Computed values

Compound; Space group; Method; Result
TaV2Mo6; P-1; DFT (r2SCAN); "energy above the convex hull 67 meV/atom; cohesive energy 5.76 eV atom⁻¹; Fermi-level density of states 0.53 per eV per atom; band-structure Sommerfeld coefficient γ_band 11.34 mJ/(mol K²); crystallographic density D_x 10.33 g/cm3; energy of formation including the spin-orbit interaction -0.081 eV atom⁻¹"
Sr2InGeS5; Cmc21; DFT (r2SCAN); "energy above the convex hull 63 meV/atom; cohesive energy 4.13 eV atom⁻¹; Fermi-level density of states 0.06 per eV per atom; band-structure Sommerfeld coefficient γ_band 1.26 mJ/(mol K²); crystallographic density D_x 4.07 g/cm3"